compound & space group & case & theory & adsorption energy ΔE_ads of COOH calculated with the BEEF-vdW functional [eV] & ΔΔE_ads(COOH − HCOO) calculated with BEEF-vdW [eV] & adsorption energy ΔE_ads of HCOO calculated with the BEEF-vdW functional [eV] \\
\hline
NiAg6Au17 intermetallic & Immm & (101) slab & BEEF-vdW, on RPBE's structures & -0.39 & 0.30 & -0.69 \\